First-principles data

When TaMo2 (I4/mmm) is calculated with optB86b-vdW, the unit cell volume is 97.44 Å³, the number of formula units Z is 2 and the volume per atom is 16.24 Å³.

When K6Ti2O7 (P2_1/c) is calculated with r²SCAN, the unit cell volume (30 atoms) is 572.4 Å³ and the volume per atom is 19.08 Å³.

We ran r²SCAN on Mg2GeO4 (R-3) and found that its unit cell volume (hexagonal axes, Z = 18) is 1679 Å³.

When IrRuO3 (Pm-3m) is calculated with rev-vdW-DF2 (remark: doubtful), the unit cell volume is 56.49 Å³ and the number of formula units Z is 1.

When AuBiP2O7 (C2) is calculated with MACE-MPA-0 (machine-learned potential), the unit cell volume (22 atoms) is 326.6 Å³ and the volume per atom is 14.84 Å³.

When Bi4O3(PO4)2 (P1) is calculated with PBE, the unit cell volume (17 atoms) is 260.3 Å³.

We ran rVV10 on BiSb3S4Se2 (Cm) and found that its unit cell volume (Z = 2) is 532.8 Å³.

When La2AgSn2 (P4/mbm) is calculated with PBEsol, the unit cell volume is 277.9 Å³ and the number of atoms in the cell is 10.

When Fr6H2BrF3 (Cm) is calculated with PBEsol, the unit cell volume (Z = 2) is 792.8 Å³.

We ran PBEsol on YGaAl2N4 (C2/m) and found that its unit cell volume (16 atoms) is 162.5 Å³.

We ran PBE on CdHg4S5 (R3m) and found that its unit cell volume (hexagonal axes) is 813.4 Å³, its number of formula units Z is 3 and its volume per atom is 27.11 Å³.

When Ta5V5Ga6 (Pm) is calculated with r²SCAN, the unit cell volume (Z = 1) is 243.2 Å³.

When NaInSe2 (I4/mcm) is calculated with PET-OMAD-S (machine-learned potential), the unit cell volume (16 atoms) is 393.9 Å³.

We ran SevenNet-l3i5 (machine-learned potential) on Mg4HfAg5 (P4/mmm) and found that its unit cell volume (Z = 1) is 187.0 Å³.

We ran PBEsol on HfNb (P2_1/m) and found that its unit cell volume is 77.59 Å³ and its number of formula units Z is 2.

We ran PBE+U on K3PdCoO4 (Cmcm) and found that its unit cell volume (Z = 4) is 639.7 Å³.